r²SCAN+rVV10 gives rhombohedral MnTi$_3$Se$_8$ (space group R$\bar{3}$m, rhombohedral) a volume of the conventional unit cell (hexagonal axes, Z = 3) of 806.8 Å³. HSE06 hybrid DFT predicts that CdHfO3 (space group R-3) has a volume of the conventional unit cell (hexagonal axes) of 395.7 Å³ and a number of atoms in the cell of 30.